At the MACE-MPA-0+D3(BJ) (machine-learned potential) level, Sn2SeS3 in P-3m1, No. 164 shows a unit cell volume of 275.2 Å³ and a number of formula units Z of 2.

According to r2SCAN meta-GGA, LaAlSi in I4_1md, No. 109 has a conventional cell volume (Z = 4) of 275.4 Å³.

At the PBE+D3 level, AgGaTe2 in Ama2 shows a cell volume (Z = 8) of 999.9 Å³.

According to PET-MAD-S 1.6 (machine-learned potential), Cd8Se5STe2 in F222, No. 22 has a unit cell volume of 1535 Å³ and a number of atoms in the cell of 64.

According to r2SCAN meta-GGA, Hf2MoSiC4 in P3m1 has a unit cell volume of 109.7 Å³ and a number of formula units Z of 1.

According to r2SCAN meta-GGA, NaCuPt2O6 in Cmmm, No. 65 has a volume of the unit cell (Z = 2) of 224.2 Å³.

At the r2SCAN+rVV10 level, TlCu3S2 in C2/m, No. 12 shows a volume of the unit cell of 421.0 Å³ and a number of atoms in the cell of 24.

According to PET-OMat-S (machine-learned potential), Cs2Au2Te5Se in C2 has a cell volume V of 795.7 Å³ and a number of atoms in the cell of 20.

According to PET-OMat-S (machine-learned potential), Zr3Al2 in P4_2/mnm, No. 136 has a unit-cell volume (Z = 4) of 410.4 Å³ and a volume per atom of 20.52 Å³.

At the r2SCAN+rVV10 level, ZrC2O5 in P-1, No. 2 shows a volume of the unit cell (64 atoms) of 783.4 Å³.

At the HSE06 hybrid DFT level, Sc2PdAl3 in R-3m, No. 166 shows a cell volume V (hexagonal axes) of 315.5 Å³ and a number of formula units Z of 3.

At the r2SCAN meta-GGA level, Li6Mg6In6Te17Se in P1, No. 1 shows a conventional cell volume of 1197 Å³ and a number of formula units Z of 1.